Calculations on sodium yttrium chloride (space group R-3) with r2SCAN+rVV10 yield a unit-cell volume (hexagonal axes) of 770.4 Å³ and a number of formula units Z of 3.

With SevenNet-l3i5+D3(BJ) (machine-learned potential), we obtain for ScTaO4 (space group Cmmm) a unit cell volume (12 atoms) of 144.1 Å³.

With DFT-r2SCAN, we obtain for AlV2TaNb2 (space group C2/m) a unit cell volume of 194.0 Å³ and a number of formula units Z of 2.

Calculations on zinc oxide (space group F-43m) with MS2 yield a unit cell volume of 95.07 Å³, a number of atoms in the cell of 8 and a volume per atom of 11.88 Å³.

With DFT-PBEsol, we obtain for Ni2TiSb (space group P6_3/mmc) a cell volume V (8 atoms) of 114.5 Å³ and a volume per atom of 14.31 Å³.

With PET-MAD-S 1.6 (machine-learned potential), we obtain for CuCs2Fr2Br3 (space group Cmmm) a unit cell volume (16 atoms) of 779.4 Å³ and a volume per atom of 48.71 Å³.

With DFT-PBEsol, we obtain for Ti4NbCo5 (space group P4/mmm) a volume of the unit cell (10 atoms) of 128.5 Å³.

Calculations on Mo3Ti3C5 (space group Cm) with DFT (LDA) yield a conventional cell volume of 234.4 Å³ and a number of atoms in the cell of 22.